Calculations on C$_{4}$Cl$_{2}$Cs$_{2}$N$_{4}$Pt in C2/c with DFT-r2SCAN yield a hole effective mass along c of 4.2 mₑ and a hole effective mass along b of 10 mₑ.

Calculations on Br$_{8}$Cl$_{2}$Sr$_{5}$ in P4/n with r2SCAN+rVV10 yield an ab-plane hole mass of 8.7 mₑ and a hole effective mass along c of 13 mₑ.

Calculations on K3TlIn2Cl6 in C2/m with r2SCAN+rVV10 yield a valence-band hole effective mass at an angle of 18° to c of 10 mₑ, a hole effective mass along b of 12 mₑ and an effective hole mass along a direction tilted 18° from the normal to the b–c plane of 17 mₑ.

Calculations on C7H7BrN2O in P-1 with r2SCAN+rVV10 yield a hole effective mass at 23° from [1$\bar{1}$1] of 3.6 mₑ and a hole effective mass at 14° from [11$\bar{1}$] of 15 mₑ.

With r2SCAN+rVV10, we obtain for monoclinic NaCd2ScCl8 in P2/m a hole effective mass at 17° from [101] of 2.6 mₑ, a hole effective mass along b of 7.6 mₑ and a hole effective mass at 13° from [10$\bar{1}$] of 9.9 mₑ.

With r2SCAN+rVV10, we obtain for CaInP in Pnma a hole effective mass along c of 0.11 mₑ, a m$_{h}$* along a of 0.33 mₑ and a hole effective mass along b of 1.3 mₑ.

Calculations on Mo$_{2}$SSe$_{3}$ in P3m1 with r2SCAN+rVV10 yield an ab-plane hole mass of 0.80 mₑ and a hole effective mass along c of 1.6 mₑ.

Calculations on VO(SeO$_{3}$)·H$_{2}$O in P$\bar{1}$ with r2SCAN+U+rVV10 yield a valence-band hole effective mass at an angle of 42° to the reciprocal axis c* of 25 mₑ and a valence-band hole effective mass at an angle of 35° to c of 45 mₑ.

Calculations on C$_{15}$H$_{9}$BrMnN$_{3}$O$_{3}$ in P$\bar{1}$ with r2SCAN+rVV10 yield a hole effective mass at 5° from [110] of 4.4 mₑ, a hole effective mass at 24° from the a axis of 16 mₑ and a valence-band hole effective mass at an angle of 9° to the reciprocal axis c* of 27 mₑ.

With DFT-r2SCAN, we obtain for Nb$_{2}$O$_{8}$Sr$_{3}$ in R$\bar{3}$m an ab-plane hole mass of 2.5 mₑ and a hole effective mass along c of 4.8 mₑ.

With DFT-r2SCAN, we obtain for O$_{3}$PdSr in C222$_{1}$ a hole effective mass along c of 3.6 mₑ, a hole effective mass along b of 7.3 mₑ and a m$_{h}$* along a of 8.2 mₑ.

With r2SCAN+rVV10, we obtain for C$_{17}$H$_{16}$ClNO in P2$_{1}$ a m$_{h}$* along a of 1.4 mₑ and a hole effective mass along b of 34 mₑ.

Calculations on BaLaSb2Se6 in P21/c with r2SCAN+rVV10 yield a hole effective mass at 32° from [10$\bar{1}$] of 0.42 mₑ, a hole effective mass at 29° from [101] of 1.7 mₑ and a hole effective mass along b of 4.9 mₑ.

Calculations on LiBiP2O7 in P21 with DFT-r2SCAN yield a hole effective mass at 4° from the a axis of 3.9 mₑ, a hole effective mass along b of 4.1 mₑ and a valence-band hole effective mass at an angle of 4° to the reciprocal axis c* of 40 mₑ.

With r2SCAN+rVV10, we obtain for GeS$_{4}$Tl$_{2}$Zn in I$\bar{4}$2m an ab-plane hole mass of 0.51 mₑ and a hole effective mass along c of 6.8 mₑ.

Calculations on Ag2MnGeSe4 in Pmn21 with r2SCAN+rVV10 yield a m$_{h}$* along a of 0.38 mₑ, a hole effective mass along c of 2.6 mₑ and a hole effective mass along b of 3.4 mₑ.

Calculations on pentavanadium octasulfide in C2/m with DFT-r2SCAN yield an effective hole mass along a direction tilted 20° from the normal to the b–c plane of 0.69 mₑ, a hole effective mass along b of 1.5 mₑ and a valence-band hole effective mass at an angle of 20° to c of 2.4 mₑ.

With r2SCAN+rVV10, we obtain for Br$_{3}$ClHgRb$_{2}$ in Immm a hole effective mass along b of 0.29 mₑ and a m$_{h}$* along a of 0.56 mₑ.

With r2SCAN+rVV10, we obtain for Ag$_{2}$Cs$_{3}$H$_{6}$K in P$\bar{3}$m1 an ab-plane hole mass of 1.0 mₑ and a hole effective mass along c of 1.1 mₑ.

Calculations on S$_{5}$Y$_{2}$Zr in Pnma with DFT-r2SCAN yield a hole effective mass along c of 0.55 mₑ, a hole effective mass along b of 0.82 mₑ and a m$_{h}$* along a of 0.96 mₑ.

With DFT-r2SCAN, we obtain for H$_{4}$Np$_{2}$S in R$\bar{3}$m an ab-plane hole mass of 11 mₑ.

Calculations on DyK$_{2}$S$_{4}$Tb in P2/m with r2SCAN+rVV10 yield a m$_{h}$* along a of 0.61 mₑ, a hole effective mass along b of 0.61 mₑ and a hole effective mass m$_{h}$* normal to the (001) plane of 3.6 mₑ.

Calculations on C5H7N5O6 in P-1 with r2SCAN+rVV10 yield a hole effective mass m$_{h}$* at 17° from [010] of 3.9 mₑ, a valence-band hole effective mass at an angle of 19° to the reciprocal axis c* of 6.7 mₑ and an effective hole mass along a direction tilted 17° from the normal to the b–c plane of 26 mₑ.

Calculations on BaCl$_{6}$Hf in C2/c with r2SCAN+rVV10 yield a hole effective mass at 19° from [101] of 4.7 mₑ, a hole effective mass at 15° from [10$\bar{1}$] of 6.4 mₑ and a hole effective mass along b of 16 mₑ.

With r2SCAN+rVV10, we obtain for C$_{12}$H$_{6}$Br$_{2}$Cu$_{2}$FeN$_{8}$ in C2/c a valence-band hole effective mass at an angle of 14° to c of 1.6 mₑ, an effective hole mass along a direction tilted 14° from the normal to the b–c plane of 7.3 mₑ and a hole effective mass along b of 15 mₑ.

Calculations on CuMn2(PO4)3 in P-1 with r2SCAN+U yield a valence-band hole effective mass at an angle of 20° to the reciprocal axis c* of 16 mₑ and a hole effective mass at 17° from [1$\bar{1}$0] of 35 mₑ.

Calculations on Br$_{5}$HNp in C2/c with r2SCAN+rVV10 yield a valence-band hole effective mass at an angle of 2° to c of 2.0 mₑ and an effective hole mass along a direction tilted 2° from the normal to the b–c plane of 2.3 mₑ.

Calculations on EuKO$_{12}$P$_{4}$ in P2$_{1}$ with DFT-r2SCAN yield an effective mass of holes in the [10$\bar{1}$] direction of 8.1 mₑ, a hole effective mass along b of 16 mₑ and a hole effective mass at 6° from [101] of 46 mₑ.

With DFT-r2SCAN, we obtain for Ca$_{3}$GeS$_{4}$ in Pmm2 a hole effective mass along c of 0.31 mₑ and a m$_{h}$* along a of 0.58 mₑ.

Calculations on Br$_{6}$CdKTm in P$\bar{3}$1c with r2SCAN+rVV10 yield an ab-plane hole mass of 4.2 mₑ and a hole effective mass along c of 11 mₑ.

With r2SCAN+rVV10, we obtain for C$_{3}$H$_{6}$N$_{2}$O in I4$_{1}$/a an ab-plane hole mass of 4.6 mₑ and a hole effective mass along c of 7.7 mₑ.

Calculations on C$_{16}$H$_{28}$N$_{2}$O$_{5}$ in P1 with r2SCAN+rVV10 yield a hole effective mass along b of 24 mₑ.